First-principles data

Calculations on NTa8 (P42/mnm, tetragonal) with DFT (r2SCAN) yield a cell volume (18 atoms) of 299.2 Å³ and a volume per atom of 16.62 Å³. Calculations on AlCu21Ir2 (P2/m, monoclinic) with HSE12 yield a cell volume V (24 atoms) of 294.2 Å³ and a volume per atom of 12.26 Å³.